monoclinic SnVS3Se (Pm)
functional: rVV10
remark: another spin order may be lower
total spin moment: 0.73 μB per formula unit

orthorhombic CoCu2O3 (Pmmn)
functional: LDA+U
remark: not the ground state; doubtful
magnetic moment: 1.06 μB/formula unit

triclinic CoZnSr3O6 (P-1)
functional: r2SCAN+U
M_tot per f.u.: 0.00 μ_B

Sr3TeO6 (R-3)
functional: DFT-PBE
net moment per formula unit: 0.00 μB

rhombohedral NaAsF6 (R-3)
functional: PBE0
net moment: 0.00 μB/formula unit

rhombohedral Ag3GdTe3 (R-3)
functional: r2SCAN+rVV10
total spin moment per formula unit: 0.00 μB

hexagonal Hf12Pb5B6Bi4 (P-62m)
functional: DFT (r2SCAN)
remark: the magnetic order is undecided
net moment per formula unit: 0.74 μB

Cu2CdSnTe3Se (Cm)
functional: r2SCAN+rVV10
total magnetic moment per formula unit: 0.00 μB

tetragonal Cu2PtFe (P4mm)
functional: DFT (r2SCAN)
remark: another spin order may be lower
net magnetic moment: 3.24 μB per formula unit

orthorhombic Cu4AgIn3Co2 (Amm2)
functional: TM
remark: another spin order may be lower
total spin moment: 3.35 μB per formula unit

rhombohedral SnNi2PbO6 (R3)
functional: r2SCAN+U
magnetic moment: 0.00 μB/formula unit

tetragonal SnPd6Sb (P4/mmm)
functional: DFT-PBEsol
magnetic moment: 0.00 μB/formula unit